First-principles data

| crystal | space group | functional | result |
|---|---|---|---|
| Ra5V3O12F | P63/m | r2SCAN+rVV10 | M_tot 0.00 μB per formula unit |
| rhombohedral KScS2 | R-3m | r2SCAN | magnetic moment per formula unit 0.00 μB |
| orthorhombic TeSe2 | Pbca | r2SCAN+rVV10 | magnetic moment 0.00 μB/formula unit |
| monoclinic Na3NbF7 | Cm | r2SCAN | total magnetic moment 1.00 μB/formula unit |